First-principles data

At the HSE06 + SOC level, conduction electrons in monoclinic Ca3B2S6 (space group C2/c) shows a peak thermoelectric power factor per relaxation time at 300 K of 11 ×10¹⁰ W/(m K² s), a peak thermoelectric power factor per relaxation time at 600 K of 21 ×10¹⁰ W/(m K² s) and a peak thermoelectric power factor per relaxation time at 900 K of 27 ×10¹⁰ W/(m K² s).
According to HSE06 + SOC, holes in the valence band of hexagonal lanthanum oxysulfide (space group P-3m1) has a peak thermoelectric power factor per relaxation time at 300 K of 9.7 ×10¹⁰ W/(m K² s), a peak thermoelectric power factor per relaxation time at 600 K of 25 ×10¹⁰ W/(m K² s) and a peak thermoelectric power factor per relaxation time at 900 K of 39 ×10¹⁰ W/(m K² s).
At the HSE06 + SOC level, holes in the valence band of rhombohedral thallium(I) iodate (space group R3m) shows a peak thermoelectric power factor per relaxation time at 300 K of 8.5 ×10¹⁰ W/(m K² s), a peak thermoelectric power factor per relaxation time at 600 K of 31 ×10¹⁰ W/(m K² s) and a peak thermoelectric power factor per relaxation time at 900 K of 49 ×10¹⁰ W/(m K² s).
According to r²SCAN + SOC, conduction electrons in B20 cobalt monosilicide (remark: The undoped crystal's own electrons and holes change the coefficient by 10 μV/K or more up to 10²⁰ per cm³ at 300 K, up to 10²¹ at 600 K and up to 10²¹ at 900 K, and the second set's often at heavier doping and lower temperature too. Those values, of which some even have their sign reversed, hang on the overlap, and on giving electrons and holes the same relaxation time. HSE06 gives these bands no gap) has a peak thermoelectric power factor per relaxation time at 300 K of 5.8 ×10¹⁰ W/(m K² s), a peak thermoelectric power factor per relaxation time at 600 K of 15 ×10¹⁰ W/(m K² s) and a peak thermoelectric power factor per relaxation time at 900 K of 22 ×10¹⁰ W/(m K² s).
According to r²SCAN + SOC, conduction electrons in orthorhombic hafnium pentatelluride (space group Cmcm) (remark: The undoped crystal's own electrons and holes change the coefficient by 10 μV/K or more up to 10¹⁹ per cm³ at 300 K, up to 10²⁰ at 600 K and up to 10²⁰ at 900 K, and the second set's often at heavier doping and lower temperature too. Those values hang on the gap, and on giving electrons and holes the same relaxation time. r2SCAN can close a real gap. HSE06 gives these bands a gap of 0.06 eV) has a peak thermoelectric power factor per relaxation time at 300 K of 81 ×10¹⁰ W/(m K² s), a peak thermoelectric power factor per relaxation time at 600 K of 150 ×10¹⁰ W/(m K² s) and a peak thermoelectric power factor per relaxation time at 900 K of 170 ×10¹⁰ W/(m K² s).
According to r²SCAN + SOC, holes in La6ZnGe2S14 (space group P3) has a peak thermoelectric power factor per relaxation time at 300 K of 4.8 ×10¹⁰ W/(m K² s), a peak thermoelectric power factor per relaxation time at 600 K of 12 ×10¹⁰ W/(m K² s) and a peak thermoelectric power factor per relaxation time at 900 K of 17 ×10¹⁰ W/(m K² s).
According to r²SCAN + SOC, conduction electrons in monoclinic In4SiS4 (space group Cc) (remark: The undoped crystal's own electrons and holes change the coefficient by 10 μV/K or more up to 10¹⁸ per cm³ at 900 K, and the second set's often at heavier doping and lower temperature too. Those values hang on the gap, and on giving electrons and holes the same relaxation time. r2SCAN usually makes a gap too narrow. HSE06 gives these bands a gap of 1.18 eV) has a peak thermoelectric power factor per relaxation time at 300 K of 12 ×10¹⁰ W/(m K² s), a peak thermoelectric power factor per relaxation time at 600 K of 24 ×10¹⁰ W/(m K² s) and a peak thermoelectric power factor per relaxation time at 900 K of 29 ×10¹⁰ W/(m K² s).
According to HSE06 + SOC, conduction electrons in monoclinic MoYN3 (space group P2_1/m) has a peak thermoelectric power factor per relaxation time at 300 K of 3.9 ×10¹⁰ W/(m K² s), a peak thermoelectric power factor per relaxation time at 600 K of 10 ×10¹⁰ W/(m K² s) and a peak thermoelectric power factor per relaxation time at 900 K of 17 ×10¹⁰ W/(m K² s).
At the r²SCAN + SOC level, conduction electrons in half-Heusler lithium zinc arsenide (space group F-43m) shows a peak thermoelectric power factor per relaxation time at 300 K of 6.6 ×10¹⁰ W/(m K² s), a peak thermoelectric power factor per relaxation time at 600 K of 22 ×10¹⁰ W/(m K² s) and a peak thermoelectric power factor per relaxation time at 900 K of 53 ×10¹⁰ W/(m K² s).
At the HSE06 + SOC level, holes in Sr5Ge2N6 (space group C2/c) shows a peak thermoelectric power factor per relaxation time at 300 K of 6.9 ×10¹⁰ W/(m K² s).
According to r²SCAN + SOC, holes in the valence band of tetragonal Be2TeSe (space group I-42d) has a peak thermoelectric power factor per relaxation time at 300 K of 6.5 ×10¹⁰ W/(m K² s), a peak thermoelectric power factor per relaxation time at 600 K of 21 ×10¹⁰ W/(m K² s) and a peak thermoelectric power factor per relaxation time at 900 K of 42 ×10¹⁰ W/(m K² s).
At the r²SCAN + SOC level, conduction electrons in orthorhombic Bi2Se2S (space group Immm) (remark: The undoped crystal's own electrons and holes change the coefficient by 10 μV/K or more up to 10¹⁸ per cm³ at 300 K, up to 10¹⁹ at 600 K and up to 10²⁰ at 900 K, and the second set's often at heavier doping and lower temperature too. Those values hang on the gap, and on giving electrons and holes the same relaxation time. r2SCAN usually makes a gap too narrow. HSE06 gives these bands a gap of 0.10 eV) shows a peak thermoelectric power factor per relaxation time at 300 K of 15 ×10¹⁰ W/(m K² s), a peak thermoelectric power factor per relaxation time at 600 K of 48 ×10¹⁰ W/(m K² s) and a peak thermoelectric power factor per relaxation time at 900 K of 86 ×10¹⁰ W/(m K² s).
According to r²SCAN + SOC, conduction electrons in Dion–Jacobson rubidium calcium niobate has a (S²σ/τ)_max at T = 300 K subject to abs(S) ≥ 100 μV/K of 5.2 ×10¹⁰ W/(m K² s).
According to r²SCAN + SOC, conduction electrons in tetragonal CuNaTe (space group P4/nmm) has a peak thermoelectric power factor per relaxation time at 300 K of 11 ×10¹⁰ W/(m K² s), a peak thermoelectric power factor per relaxation time at 600 K of 41 ×10¹⁰ W/(m K² s) and a peak thermoelectric power factor per relaxation time at 900 K of 88 ×10¹⁰ W/(m K² s).
At the r²SCAN + SOC level, conduction electrons in monoclinic CaHfP2O8 (space group C2/m) shows a peak thermoelectric power factor per relaxation time at 300 K of 5.3 ×10¹⁰ W/(m K² s), a peak thermoelectric power factor per relaxation time at 600 K of 15 ×10¹⁰ W/(m K² s) and a peak thermoelectric power factor per relaxation time at 900 K of 22 ×10¹⁰ W/(m K² s).
According to r²SCAN + SOC, holes in the valence band of orthorhombic SnCu2Se2S (space group Cmc2_1) (remark: The undoped crystal's own electrons and holes change the coefficient by 10 μV/K or more up to 10¹⁹ per cm³ at 300 K, up to 10²⁰ at 600 K and up to 10²⁰ at 900 K, and the second set's often at heavier doping and lower temperature too. Those values, of which some even have their sign reversed, hang on the gap, and on giving electrons and holes the same relaxation time. r2SCAN usually makes a gap too narrow. HSE06 gives these bands a gap of 0.43 eV) has a (S²σ/τ)_max at T = 300 K subject to abs(S) ≥ 100 μV/K of 11 ×10¹⁰ W/(m K² s).